First-principles data

compound, symmetry, theory, "DD-r²SCANH direct–fundamental gap difference Eg,dir − Eg [eV]"
chalcopyrite BeGeP2, -, DD-r2SCANH with spin-orbit coupling, 0.38
gallium aluminum selenide GaAlSe3, R3m, DD-r2SCANH with spin-orbit coupling, 0.02
caesium iodate (CsIO3), Pmn21, DD-r2SCANH with spin-orbit coupling, 0.00
Na2Mg2Si5O13, C2/m, DD-r2SCANH, 0.04
Ga2Ge2O7, P21/c, DD-r2SCANH with spin-orbit coupling, 0.00
ordered InAs0.5P0.5, P-4m2, DD-r2SCANH with spin-orbit coupling, 0.00